HSE12 run on rhombohedral InGa4P2Sb3 [R3m] finished: conventional cell volume (hexagonal axes, 30 atoms) = 789.4 Å³
PET-OMat-S (machine-learned potential) run on cubic LaAl3 [Pm-3m] finished: conventional cell volume = 88.06 Å³, number of atoms in the cell = 4